formula; symmetry; functional; remark; result
InPtZrLi; F-43m, no. 216; hybrid DFT (HSE06); -; volume of the unit cell (16 atoms) 273.4 Å³
RuMg3; P63/mmc, no. 194; WC; -; "volume of the unit cell 140.2 Å³; number of atoms in the cell 8"
Ru3MgY2; P63/mmc, no. 194; DFT (r2SCAN); -; volume of the unit cell (Z = 2) 224.0 Å³
FeLuBa2O6; Fm-3m, no. 225; SevenNet-0 (machine-learned potential); not the ground state; "volume of the unit cell 559.3 Å³; number of formula units Z 4"
Hf2LaNaO6; I-42m, no. 121; MACE-MPA-0 (machine-learned potential); -; "volume of the unit cell 269.6 Å³; number of formula units Z 2; volume per atom 13.48 Å³"
TcRe4C3; P-6m2, no. 187; DFT (PBEsol); -; volume of the unit cell (8 atoms) 87.60 Å³
Ca7Bi3O2; I4/mmm; DFT (PBEsol); -; volume of the unit cell (24 atoms) 589.3 Å³
antiperovskite Mg3PN; -; DFT (r2SCAN); -; "volume of the unit cell 71.55 Å³; number of formula units Z 1; volume per atom 14.31 Å³"
TiRu4Zn2Ge; P4/mmm; HSEsol; -; "volume of the unit cell 105.5 Å³; number of atoms in the cell 8"
Li2SnF6 (lithium hexafluorostannate); P-31m, no. 162; hybrid DFT (HSE06); -; "volume of the unit cell 97.75 Å³; number of atoms in the cell 9"
ZrNBr (zirconium nitride bromide); Pmmn, no. 59; r2SCAN+rVV10; -; "volume of the unit cell 128.9 Å³; number of atoms in the cell 6"
wurtzite cuprous iodide; -; SevenNet-l3i5 (machine-learned potential); -; volume of the unit cell (4 atoms) 111.5 Å³
SnTe (tin monotelluride); Pnma, no. 62; vdW-DF-cx; -; "volume of the unit cell 245.8 Å³; number of formula units Z 4"
SnPdCuAu; Ama2, no. 40; DFT (r2SCAN); -; volume of the unit cell (16 atoms) 262.6 Å³
PtNiSr6; P312, no. 149; DFT (PBEsol); -; "volume of the unit cell (Z = 1) 316.6 Å³; volume per atom 39.58 Å³"
ordered Hg0.75Zn0.25Se0.5Te0.5; R3m, no. 160; BEEF-vdW; -; "volume of the unit cell (hexagonal axes) 793.7 Å³; number of atoms in the cell 24"